Computed values

tetragonal bismuth oxide iodide by HSEsol => volume of the unit cell (Z = 2) 146.4 Å³
Rb2NaBi [P63/mmc] by DFT-LDA => cell volume V 315.3 Å³, number of formula units Z 2
GeSe2 (germanium diselenide) [#122] by DFT-LDA (remark: doubtful: it relaxed to a cell whose proportions differ from the given one's by over 8%) => volume of the conventional unit cell (12 atoms) 302.4 Å³, volume per atom 25.20 Å³
Ba3FeO8Ru [#160] by DFT (PBEsol) => conventional cell volume (hexagonal axes) 607.8 Å³, number of formula units Z 3